Simulation summary

Formula	Space group	System	Functional	Remark	Result
Bi2(SO3)2(SO4)	C2/c	(310) surface	r²SCAN	-	surface energy 0.27 J/m²
Bi₅Pt₂Sr₄	P2/m	-	r²SCAN+rVV10	-	unscreened plasma energy of free electrons 3.05 eV; least unscreened plasma energy over polarisations 2.54 eV; lowest plasmon 11.54 eV; plasmonic quality −ε1/ε2 at 633 nm 0.14; sunlight absorbed by an opaque piece 50 %; daylight through a 10 nm film 40 %
orthorhombic perovskite-structured SrSnO₃(001) covered by Pd(001)	-	-	r²SCAN+rVV10	-	spacing 1.61 Å
ThPa2Fe	Cmcm	-	r²SCAN	-	interband ε2 (3 eV) 25; interband ε2 (5 eV) 9.6
tetragonal AgAuF₄(112) deposited on monoclinic PbTi₃O₇(001)	-	-	r²SCAN+rVV10 with HSE06 band edges	-	valence offset (film less substrate) -0.872 eV; conduction offset (film less substrate) -1.86 eV
VTi₄ZrN₆	P1	-	r²SCAN	-	lattice constant a 3.033 Å; lattice constant b 6.057 Å; lattice constant c 6.791 Å
tetragonal ZnCN₂(100) with a hexagonal Ru(10-10) overlayer	-	-	r²SCAN+rVV10	this method failed a lab check: work of separation	work of separation 1.26 J/m²
Rb2UAs2S6	C2/m	-	r²SCAN+rVV10	-	energy above hull 94 meV/atom; cohesive energy 3.90 eV/atom; density 3.86 g/cm³; formation energy with spin-orbit coupling -0.978 eV/atom
Ni3Sn-type La3Al	P63/mmc	-	r²SCAN	-	permittivity at 633 nm (ε1) -10; permittivity at 633 nm (ε2) 28
ZrSe₂/HfS₂ vdW heterojunction	-	-	r²SCAN+rVV10 with HSE06 band edges	-	electron barrier from the lower sheet into the upper -0.0593 eV
PtBiO₃	P2₁/m	-	r²SCAN	-	hole mass (at 11° from [10−1]) 1.1 m_e; hole mass (along b) 1.8 m_e; hole mass (at 6° from [101]) 2.1 m_e
In2GaAl2N5	I-4m2	-	PBEsol	-	hole mass (harmonic mean over directions) 0.339 m_e; shear modulus (Hill average) 81.36 GPa; Young's modulus (Hill average) 210.4 GPa; elastic constant C11 307.9 GPa; elastic constant C12 63.26 GPa
amorphous HfO₂–La₂O₃ (67.5 mol% HfO₂, 32.5 mol% La₂O₃)	-	-	r²SCAN+rVV10	a learned potential made the glass	electronic dielectric constant 4.28; static dielectric constant 23.1
SnRhCuS₄	Imma	-	r²SCAN	-	field gradient Vzz (Sn) -4.94 ×10²¹ V/m²; field gradient's asymmetry (Sn) 0.44
amorphous In₂O₃–Ga₂O₃–SiO₂ (47.8 mol% In₂O₃, 26.1 mol% Ga₂O₃, 26.1 mol% SiO₂)	-	-	r²SCAN	a learned potential made the glass	static dielectric constant 12.2
HgCu₂SiSe₂S₂	Fmm2	-	r²SCAN	-	highest polar longitudinal frequency 493 cm-1
BeMgCa₂Sb₂H₂	P3m1	1 + 1 superlattice	TM	-	volume 19.2 Å³ per atom
VSBr	P2₁/m	-	r²SCAN+rVV10 shifted to the HSE06 gap	-	calculated onset above band gap 0.28 eV; onset of direct absorption at 10 per μm 2.22 eV; direct absorption at 589 nm 2.3 per μm; efficiency of an ideal solar cell 0.5 μm thick by direct absorption 23.6 %
SnMgBr₆	R-3	-3% biaxial strain in the (0001) plane	r²SCAN	-	lowest optical phonon at the zone centre (negative if imaginary) 55.66 cm⁻¹; mean electronic relative permittivity 4.570; long-wavelength refractive index (mean over directions) 2.138
V4Mn3Ru	Pmmm	-	r²SCAN	-	magnetic moment 0.05 μB per atom
ordered GaAs₀.₇₅P₀.₂₅	P-43m	(210)-oriented surface, outermost layer a half layer of As, subsurface 2 Ga, from the bulk band edges	r²SCAN	-	surface ionization energy 5.17 eV
ordered Cs₀.₅Rb₀.₅ClF₄	I-4	-	r²SCAN	-	electrons per atom (filled shells, F 2p) 5.4; band centre from the valence band top (filled shells, F 2p) -2.88 eV
RuCa₂Li₃O₆	C2/m	-	r²SCAN	-	nearest neighbours (Li–O) 1.98 Å; nearest neighbours (Ru–O) 1.98 Å; nearest neighbours (Ca–O) 2.31 Å
Au₄Mg₂Ca	I4/mmm	-	PBEsol with spin–orbit coupling	-	electron phonon coupling lambda 0.24; three lowest branches share of lambda 29 %; superconducting temperature 0.00 K; superconducting temperature anisotropic 0.00 K; Sommerfeld coefficient with phonon enhancement 6.3 mJ/(K² mol of formula units); states of both spins at Fermi level 0.31 per eV per atom